First-principles data

hexagonal La3Mg2Pd3 (P63/mcm) / r2SCAN meta-GGA / Re(ε) at 633 nm: -4.3 / imaginary part of the dielectric constant at a wavelength of 633 nm: 16
tetragonal ZrPd9In2 (P4/mmm) / r2SCAN meta-GGA / Re(ε) at 633 nm: 7.7 / imaginary part of the dielectric constant at a wavelength of 633 nm: 34
rhombohedral Sc4Ni2Ru (R-3m) / r2SCAN meta-GGA / Re(ε) at 633 nm: 0.16 / imaginary part of the dielectric constant at a wavelength of 633 nm: 9.3
orthorhombic VFeB3 (Cmcm) / r2SCAN meta-GGA / Re(ε) at 633 nm: 3.9 / imaginary part of the dielectric constant at a wavelength of 633 nm: 24
orthorhombic LaAg4Ga2 (Cmmm) / r2SCAN meta-GGA / Re(ε) at 633 nm: -7.1 / imaginary part of the dielectric constant at a wavelength of 633 nm: 16
orthorhombic MgIrCu (Imma) / r2SCAN meta-GGA / Re(ε) at 633 nm: -3.9 / imaginary part of the dielectric constant at a wavelength of 633 nm: 17
monoclinic SrBi(CO3)2 (C2/c) / r2SCAN meta-GGA / Re(ε) at 633 nm: 1.8 / imaginary part of the dielectric constant at a wavelength of 633 nm: 0.09
trigonal CaLaPt2P2 (P-3m1) / r2SCAN meta-GGA / Re(ε) at 633 nm: -0.02 / imaginary part of the dielectric constant at a wavelength of 633 nm: 7.0
orthorhombic Sr3Ga3Ge2 (Cmcm) / r2SCAN meta-GGA / Re(ε) at 633 nm: 6.6 / imaginary part of the dielectric constant at a wavelength of 633 nm: 18
orthorhombic SrYNi2In4 (Amm2) / r2SCAN meta-GGA / Re(ε) at 633 nm: -1.7 / imaginary part of the dielectric constant at a wavelength of 633 nm: 19
tetragonal LaPdCuSi2 (I-4m2) / r2SCAN meta-GGA / Re(ε) at 633 nm: -0.18 / imaginary part of the dielectric constant at a wavelength of 633 nm: 12
cubic Dy4CoCd (F-43m) / r2SCAN meta-GGA / Re(ε) at 633 nm: 0.32 / imaginary part of the dielectric constant at a wavelength of 633 nm: 18
cubic Cu3MgNi4O12 (Im-3) / r2SCAN+U / Re(ε) at 633 nm: 1.7 / imaginary part of the dielectric constant at a wavelength of 633 nm: 7.8
cubic Hf6AuSn (Pm-3) / r2SCAN meta-GGA / Re(ε) at 633 nm: -14 / imaginary part of the dielectric constant at a wavelength of 633 nm: 25
tetragonal Sc4TiRu5 (P4/mmm) / r2SCAN meta-GGA / Re(ε) at 633 nm: 5.5 / imaginary part of the dielectric constant at a wavelength of 633 nm: 15
tetragonal SrPdCuAs2 (P4/nmm) / r2SCAN meta-GGA / Re(ε) at 633 nm: -3.2 / imaginary part of the dielectric constant at a wavelength of 633 nm: 5.3